Computed values

Formula & Symmetry & Functional & Result \\
\hline
Ge$_2$Se$_3$ & No. 14 & optB86b-vdW & volume of the unit cell 512.0 Å³; number of atoms in the cell 20 \\
MoSSe & No. 187 & PBE+D3(BJ) & cell volume (6 atoms) 110.7 Å³ \\
Hg3SSeTe & P3m1 & Stillinger-Weber (force field) & cell volume 172.3 Å³; number of formula units Z 1 \\
MgBeSe2 & I-42d & DFT-PBEsol & unit cell volume (16 atoms) 337.7 Å³ \\
barium gallium niobium oxide (Ba$_2$GaNbO$_6$) & No. 225 & r²SCAN+D3(BJ) & cell volume V 519.7 Å³; number of atoms in the cell 40 \\
tin tantalum oxide (Sn$_3$Ta$_7$O$_{20}$) & No. 9 & DFT-r2SCAN & volume of the conventional unit cell (Z = 4) 1572 Å³ \\
Ba4SbSe2 & Cmmm & r²SCAN+rVV10 & unit-cell volume (14 atoms) 607.2 Å³; volume per atom 43.37 Å³ \\
GaAs$_3$O$_6$ & No. 190 & DFT-HSE06 & unit cell volume 412.0 Å³; number of atoms in the cell 20 \\
platinum gold arsenide (Pt$_3$AuAs$_8$) & No. 148 & DFT-r2SCAN & cell volume (hexagonal axes, Z = 3) 671.1 Å³ \\
Cd$_5$MgS$_3$Se$_3$ & No. 156 & DFT-r2SCAN & volume of the unit cell 319.5 Å³; number of atoms in the cell 12 \\
Sr$_2$ZnAsN & No. 123 & DFT-r2SCAN & unit cell volume (5 atoms) 108.7 Å³ \\
antifluorite dipotassium selenide & - & DFT-PBEsol & conventional cell volume (Z = 4) 440.4 Å³ \\
hcp Li & P63/mmc & HSE03 & conventional cell volume (2 atoms) 41.00 Å³ \\
yttrium sulfide (Y$_4$S$_3$) & No. 12 & DFT-r2SCAN & volume of the conventional unit cell (14 atoms) 326.6 Å³ \\
BaIr & Pnma & BEEF-vdW & conventional cell volume (Z = 4) 252.3 Å³ \\
bismuth ruthenium titanium oxide (Bi$_2$RuTiO$_6$) & No. 12 & DFT-PBEsol & volume of the unit cell (20 atoms) 245.6 Å³ \\
GaAlP2 & R3m & DFT-r2SCAN & conventional cell volume (hexagonal axes) 244.5 Å³; number of atoms in the cell 12 \\
Cu-Al compound CuAl$_3$ & No. 123 & PET-OMAD-S (machine-learned potential) & cell volume (Z = 1) 58.36 Å³ \\
T2-MgAl$_2$C$_2$ & - & DFT-PBE & volume of the unit cell 58.14 Å³; number of formula units Z 1 \\
manganese iron chromium nitride (MnFeCr$_{10}$N$_{12}$) & No. 99 & DFT-r2SCAN & conventional cell volume (Z = 1) 214.8 Å³ \\
Ta-Mo compound Ta$_4$Mo$_5$ & No. 69 & DFT-r2SCAN & volume of the unit cell (36 atoms) 598.0 Å³ \\
Mn-Co-Ni compound MnCo$_2$Ni$_2$ & No. 12 & MEAM (force field) & volume of the unit cell (10 atoms) 112.1 Å³ \\
fluorite-type lutetium dihydride & No. 225 & MACE-MPA-0 (machine-learned potential) & unit cell volume (12 atoms) 125.7 Å³ \\
NiRhAl2 & Fm-3m & DFT (LDA) & conventional cell volume (16 atoms) 196.9 Å³ \\
yttrium oxide iodide & No. 129 & PBE+D3(BJ) & unit-cell volume (Z = 2) 139.6 Å³ \\
LaBiO$_2$Te & No. 62 & r²SCAN+rVV10 & unit cell volume (20 atoms) 419.4 Å³ \\
Co-Pt-Pd-Ni compound Co$_3$Pt$_2$PdNi$_2$ & No. 47 & DFT-PBEsol & volume of the unit cell (Z = 1) 97.94 Å³; volume per atom 12.24 Å³ \\
CaCu5-type LaCo5 & P6/mmm & PW91 & unit-cell volume (Z = 1) 87.12 Å³; volume per atom 14.52 Å³ \\
InAlSb2 & R3m & DFT-PBE & unit cell volume (hexagonal axes) 398.6 Å³; number of formula units Z 3 \\
AuCu3-type LaPd$_3$ & - & SCAN & cell volume 73.32 Å³; number of formula units Z 1; volume per atom 18.33 Å³ \\
sodium copper iron oxide (Na$_2$CuFeO$_4$) & No. 11 & r²SCAN+U & conventional cell volume 165.3 Å³; number of atoms in the cell 16 \\
MnFeF6 & P1 & r²SCAN+U & conventional cell volume (32 atoms) 405.4 Å³ \\